Calculations on Fe8Ni in I4/mmm with r²SCAN yield a lightness in the CIE L*a*b* color space of 79, a redness (a*) of 1, a CIE 1976 b* coordinate of 3 and a C* value in CIELAB color space of 3.
With r²SCAN, we obtain for Ti2Pt2Cu2ZnAl in P-4m2 a lightness in the CIE L*a*b* color space of 76, a redness (a*) of 0.00, a CIE 1976 b* coordinate of 8 and a C* value in CIELAB color space of 8.
Calculations on YScRu4 in F-43m with r²SCAN yield a lightness in the CIE L*a*b* color space of 90, a redness (a*) of 0.00, a CIE 1976 b* coordinate of 1 and a C* value in CIELAB color space of 1.
Calculations on tetragonal As1 Ni7 P2 in I4/mmm, tetragonal with r²SCAN yield a lightness in the CIE L*a*b* color space of 78, a redness (a*) of -1, a CIE 1976 b* coordinate of 7 and a C* value in CIELAB color space of 7.